Simulation summary

1. MgHg2ZnTe3S [Cm]: HSE06 volume of the conventional unit cell 488.8 Å³, number of atoms in the cell 16
2. KOsF6 [R-3m]: HSE12 volume of the conventional unit cell (hexagonal axes) 388.0 Å³, number of formula units Z 3, volume per atom 16.17 Å³